Computed values

Compound	Space group	Method	Volume [Å³ per atom]
Ag5Ga4Zn2	No. 12	r²SCAN	16.8
WMoS4	Pm	HSE06+D3	16.6